{"formula": "ZrNiAs", "sg": "P63/mmc, No. 194", "xc": "HSE12s", "DOS within ~0.2 eV of E_F [states/eV per atom]": 0.507}
{"formula": "Gd2ICl5", "sg": "Pm, No. 6", "xc": "r²SCAN+rVV10", "average Bader charge of Gd [e]": 2.08, "average Bader charge of I [e]": -0.57, "average Bader charge of Cl [e]": -0.72}
{"formula": "LaY3Mn4Si4", "sg": "P4mm, No. 99", "xc": "DFT-r2SCAN", "largest spin magnetic moment in an atom-centered sphere [Bohr magnetons]": 3.61, "energy of the most stable non-altermagnetic spin configuration with respect to the most stable altermagnetic one [meV per magnetic atom]": -0.7}
{"formula": "PrNiZn", "sg": "P-62m", "xc": "DFT-r2SCAN", "wavelength of the reflectance dip [nm]": 640, "R_min at the reflectivity dip [%]": 53}
{"formula": "NaTl2YF6", "sg": "C2/m", "xc": "DFT-r2SCAN", "m_e* (⊥ bc) [m0]": 0.29, "electron effective mass along [010] [m0]": 0.78, "electron effective mass along c [m0]": 0.79}
{"formula": "A15 Nb3Ge", "case": "(100) face, terminated by Nb over Nb2Ge and, on the other side, terminated by Nb2Ge over Nb", "xc": "DFT-r2SCAN", "surface energy averaged over both terminations [J m-2]": 2.18, "average isotropic surface stress (positive = tensile) [N/m]": 2.8}
{"formula": "Ta2OTe4Br10", "sg": "P-1", "xc": "r²SCAN+rVV10", "convex hull distance ΔE_hull [meV per atom]": 4, "cohesive energy per atom [eV/atom]": 3.53, "D_calc [g/cc]": 5.30, "E_form (SOC) [eV/atom]": -0.917}
{"formula": "B2AsP", "sg": "P-4m2, No. 115", "case": "3/3 superlattice", "xc": "DD-PBE0", "median photon energy of the optical transitions [eV]": 6.621}
{"formula": "Li3CdSc8Ni4", "sg": "I4/mmm", "xc": "PET-OMat-S (machine-learned potential)", "shear modulus (VRH average) [GPa]": 31.75, "VRH Young's modulus [GPa]": 79.97, "elastic stiffness coefficient c11 [GPa]": 116.3, "elastic stiffness coefficient c12 [GPa]": 48.07, "elastic stiffness coefficient c13 [GPa]": 34.17, "elastic stiffness coefficient c33 [GPa]": 62.91}
{"formula": "Sr4As2Te", "sg": "Fd-3m, No. 227", "case": "300 K", "xc": "r²SCAN+rVV10", "median mean free path of heat-carrying phonons [nm]": 26, "median speed of heat-carrying phonons [km/s]": 1.6, "median heat-carrier lifetime [ps]": 15}
{"formula": "TiMn6Al5", "sg": "Immm, No. 71", "xc": "DFT-r2SCAN", "incompressibility [GPa]": 95}
{"formula": "glassy Zn0.69Hf0.26Si0.05O1.31", "xc": "r²SCAN with HSE06's shift", "remark": "a learned potential made the glass", "RI at 633 nm": 1.978}
{"formula": "Co5Pt4", "sg": "I4/mmm, No. 139", "xc": "DFT-r2SCAN", "L*": 86, "a* (CIELAB colour)": 0.00, "b* (CIELAB color)": 2, "CIE 1976 a,b chroma": 2}
{"formula": "ZrSSe", "sg": "Cm, No. 8", "case": "at the lattice parameters of MoSSe", "xc": "r²SCAN+D3(BJ)", "mean distance to the closest neighbouring atom [Å]": 2.480, "Zr-site bond length averaged over the 6 nearest neighbours [Å]": 2.555}
{"formula": "Ag2CdGeO4", "sg": "Pmn21, No. 31", "xc": "DFT-HSE06", "calculated electronic band gap [eV]": 1.4}
{"formula": "cubic Laves phase YRh2(111) grown on hexagonal Re(10-10)", "xc": "r²SCAN+rVV10", "ideal work of separation [J m-2]": 4.35, "shortest interfacial contact distance [Å]": 2.64, "Φ(film) − Φ(substrate) [eV]": -1.16}